First-principles data

monoclinic Cr(BF4)F (C2/c) / r2SCAN+U / density: 2.73 g/cm3 / energy relative to the most stable decomposition products: -4 meV per atom
a-Zr62Si38 / r²SCAN (remark: a learned potential made the glass) / density: 5.69 g/cm3
monoclinic Ni2NbO5 (Cc) / r2SCAN+U / density: 5.85 g/cm3 / energy relative to the most stable decomposition products: 77 meV per atom
monoclinic VCoB4 (P2/m) / r²SCAN / density: 5.58 g/cm3 / energy relative to the most stable decomposition products: 89 meV per atom / E_coh per atom: 6.10 eV per atom / electronic density of states at the Fermi level N(EF): 0.31 per eV per atom
monoclinic Mo6AgC (Cm) / r²SCAN / density: 9.84 g/cm3 / energy relative to the most stable decomposition products: 52 meV per atom / E_coh per atom: 5.53 eV per atom / electronic density of states at the Fermi level N(EF): 0.52 per eV per atom
non-crystalline ZrO2-HfO2-TiO2-Ta2O5 (molar ratio 45.4:25.8:25.8:3.1) / r2SCAN+rVV10 (remark: a learned potential made the glass) / density: 6.291 g/cm3 / Young's modulus (Y): 132.839 GPa / average cation CN: 6.254 / mean nearest-neighbour bond distance: 2.079 angstrom / energy of formation: -3.542 eV per atom
PdAuAgIn (Pmmm) / r²SCAN / density: 12.53 g/cm3 / mean nearest-neighbor separation: 2.851 angstrom / c: 4.298 angstrom / mean Ag-site bond distance (CN = 12): 2.914 angstrom
Fe7Co (I4/mmm) / r²SCAN / density: 8.06 g/cm3
trigonal GaSiIO6 (P312) / r²SCAN / density: 5.911 g/cm3 / mean nearest-neighbor separation: 1.878 angstrom / a-axis lattice constant: 4.980 angstrom / c: 4.194 angstrom / mean Si-site bond distance (CN = 6): 1.828 angstrom
pyrite-type ZnSe2 (Pa-3) / r²SCAN / density: 5.91 g/cm3 / energy relative to the most stable decomposition products: 136 meV per atom / E_coh per atom: 2.61 eV per atom
beta-K2Te2 / r2SCAN+rVV10 / density: 3.41 g/cm3 / energy relative to the most stable decomposition products: 17 meV per atom / E_coh per atom: 2.71 eV per atom
orthorhombic In2Sn4Bi (Cmmm) / r²SCAN / density: 7.61 g/cm3